Compound, Symmetry, Theory, Remark, Result
monoclinic SnPtS2Te2, "P2/m, #10", r²SCAN+D3(BJ), -, unit-cell volume (Z = 1) 154.6 Å³
hexagonal ReFe3, "P63/mmc, #194", r²SCAN, -, unit cell volume (Z = 2) 88.36 Å³
rhombohedral Li4SmY3S8, "R-3m, #166", r²SCAN, -, "unit cell volume (hexagonal axes, 48 atoms) 993.1 Å³"
monoclinic Sn2Ni4SeS5, "Cm, #8", GGA-PBEsol, -, cell volume V 400.5 Å³; number of atoms in the cell 24
orthorhombic Rb2PdSSe, "Imm2, #44", DFT-LDA, -, cell volume V 259.2 Å³; number of atoms in the cell 10; volume per atom 25.92 Å³
tetragonal Tl2MnBrCl5, "I4mm, #107", DFT-LDA, -, cell volume V (Z = 2) 414.3 Å³
tetragonal tin monocarbide, "I-4m2, #119", r²SCAN, -, unit cell volume 335.6 Å³; number of atoms in the cell 20
WC-type hafnium monosulfide, -, r²SCAN, -, volume of the conventional unit cell 34.20 Å³; number of formula units Z 1; volume per atom 17.10 Å³
rhombohedral ZnMnO3, "R3c, #161", r²SCAN+U, -, cell volume V (hexagonal axes) 285.6 Å³; number of atoms in the cell 30; volume per atom 9.520 Å³
orthorhombic Ru3Ni, "Pmmm, #47", MACE-MPA-0 (machine-learned potential), -, volume of the unit cell (4 atoms) 53.06 Å³; volume per atom 13.27 Å³
Pt7Co, I4/mmm, r²SCAN, not the ground state, unit-cell volume 239.1 Å³; number of formula units Z 2; volume per atom 14.95 Å³
trigonal TiCrSe2, "P-3m1, #164", GGA-PBE, -, cell volume V 72.35 Å³; number of formula units Z 1; volume per atom 18.09 Å³
Te2As2S, R-3m, PET-MAD-S 1.6+D3(BJ) (machine-learned potential), -, "unit cell volume (hexagonal axes, 15 atoms) 386.3 Å³; volume per atom 25.75 Å³"
orthorhombic K2AgVSe4, "Fddd, #70", PET-OMat-S (machine-learned potential), -, volume of the conventional unit cell 1933 Å³; number of formula units Z 8
1T-hafnium(IV) selenide, -, PBE+D3(BJ), -, cell volume V 72.57 Å³; number of atoms in the cell 3; volume per atom 24.19 Å³
tetragonal PbSi2Ge3, "I-4m2, #119", SevenNet-l3i5 (machine-learned potential), -, volume of the unit cell (Z = 2) 303.7 Å³
tetragonal HfMoO5, "I4mm, #107", PET-MAD-S 1.6 (machine-learned potential), -, volume of the conventional unit cell 266.7 Å³; number of formula units Z 2; volume per atom 19.05 Å³
triclinic Cu2TiF8, "P-1, #2", r²SCAN+U, -, cell volume (11 atoms) 141.6 Å³
tetragonal Ta5Sb4, "I4/m, #87", GGA-PBEsol, -, unit cell volume 368.6 Å³; number of atoms in the cell 18; volume per atom 20.48 Å³
PbTiCSn, P3m1, DFT-LDA, -, volume of the unit cell 246.8 Å³; number of formula units Z 3
cubic scandium sesquioxide, "Ia-3, #206", HSE, -, unit cell volume 948.8 Å³; number of formula units Z 16
tetragonal Ca5Pd4Au, "P4/mmm, #123", r²SCAN, -, unit cell volume (Z = 1) 218.9 Å³
BaPt2Zn5, Immm, r²SCAN, -, cell volume (Z = 2) 334.7 Å³
β-brass (CuZn), Pm-3m, r²SCAN, -, unit cell volume 25.02 Å³; number of formula units Z 1; volume per atom 12.51 Å³
C18H12N2O2, P-1, HSE06+D3(BJ), -, cell volume V 326.1 Å³; number of atoms in the cell 34
orthorhombic TiVO4, "Imm2, #44", r²SCAN+rVV10, -, unit cell volume (12 atoms) 133.0 Å³
orthorhombic HfTi2In, "Pmmm, #47", r²SCAN, -, volume of the unit cell 77.42 Å³; number of atoms in the cell 4
rhombohedral Rb2Sr(TeO3)2, "R-3, #148", r²SCAN, -, cell volume (hexagonal axes) 677.8 Å³; number of atoms in the cell 33
tetragonal Mg3ZnO4, "P4/mmm, #123", revPBE+D3(BJ), -, unit cell volume 76.46 Å³; number of formula units Z 1
B2 ZnPd, "Pm-3m, #221", DFT-LDA, -, unit cell volume (Z = 1) 26.35 Å³
tetragonal IrPd3Si4, "P4mm, #99", GGA-PBE, -, volume of the unit cell 114.5 Å³; number of atoms in the cell 8
hexagonal MnRh3B2C2, "P-6m2, #187", DFT-LDA, -, unit cell volume 74.43 Å³; number of atoms in the cell 8